First-principles data

Cs2CrBr2Cl2 [Cmce, orthorhombic] was studied in r2SCAN+U+rVV10, where its field gradient Vzz (Cs) equals 1.14 ×10²¹ V/m², its field gradient's asymmetry (Cs) equals 0.02, its quadrupole coupling size (Cs) equals 0.094 MHz, its highest NQR line (Cs) equals 0.020 MHz, its field gradient Vzz (Cr) equals -4.13 ×10²¹ V/m² and its field gradient's asymmetry (Cr) equals 0.05.